MgNiIn2 in Cmcm, no. 63 / r²SCAN / shear modulus μ: 27 GPa / modulus of elasticity: 73 GPa
Na2Li3CuO4 in C2/m, no. 12 / r²SCAN / effective mass of electrons: 1.80 m_0
Sc4IrGa3 in P4/mmm, no. 123 / r²SCAN / real dielectric function ε1(633 nm): -0.35 / imaginary permittivity ε″ at 633 nm: 24
CoNiAlSi2 in Pm, no. 6 / HSE12s / calculated energy band gap: 0.0 eV
LaTiSbO6 in P312 / r²SCAN / net magnetic moment μ: 0.0 μ_B/atom
Ti5Ta in P-62m, no. 189, -1.2% uniaxial strain along [0001] / r2SCAN+SOC / DOS within ~0.2 eV of EF: 1.330 states/eV per atom / strain energy: 1.265 meV/atom / σ (uniaxial, tension positive): -2.146 GPa
BaPtSi3 in I4mm, no. 107 / HSE06 / lowest q = 0 optical phonon frequency ν_opt (minus sign if imaginary): 119.9 cm⁻¹
MnNiRhGa in F-43m, no. 216 / r²SCAN / elastic stiffness constant C11: 242 GPa / elastic stiffness constant C12: 153 GPa / elastic stiffness constant C44: 113 GPa
YC in C2/m / r2SCAN+rVV10 / PDOS(EF) of yttrium 4d orbitals per eV per atom of Y: 0.70 / PDOS(EF) of carbon 2p orbitals per eV per atom of C: 0.13
LaWN3 in P21/m / PBEsol / formation energy per atom: -1.1 eV atom⁻¹
PdCr3Te8 in R-3m, no. 166 / r2SCAN+rVV10 / unscreened plasma frequency: 3.36 eV / rms Fermi velocity ⟨v_F²⟩^(1/2): 5.47 ×10⁵ m/s / ρ0λ product: 25.4 ×10⁻¹⁶ Ω m² / min. plasma freq.: 2.41 eV / Drude plasma energy (maximum over directions): 3.75 eV / ρλ along the most favorable axis: 20.2 ×10⁻¹⁶ Ω m²
Sr3Pt4Al4 in I-43m, no. 217, (211) slab, Sr2Al termination above 2 Pt and, on the other side, 2 Al termination above SrPtAl / r²SCAN / average surface energy: 1.15 J m⁻² / mean direction-averaged surface stress (tensile positive): 1.1 N/m
ZnTa2O6 in P42/mnm, Zn on Ta's site / r2SCAN with HSE06 band edges / unpaired electron count at charge 0: 1 / unpaired electron count at charge -1: 0.00 / unpaired electron count at charge -3: 0.00
RuCuBi2O6 in R3 / SevenNet-l3i5 (machine-learned potential) (remark: not the ground state) / lowest q = 0 optical phonon frequency ν_opt (minus sign if imaginary): 64.24 cm⁻¹
Sr2MnS3 in Pnma, no. 62, at 300 K / r²SCAN / cubic anharmonic force as a percentage of the harmonic force at classical thermal displacements: 20 / 100 × τ_4ph⁻¹/τ_total⁻¹ for heat-carrying modes: 8 / off-diagonal contribution to lattice thermal conductivity in percent: 9
La2Ti2O7 in P21, at 300 K / r²SCAN / 50% thermal conductivity accumulation frequency at 100 nm grain size: 70 cm⁻¹ / 90% thermal conductivity accumulation frequency at 100 nm grain size: 302 cm⁻¹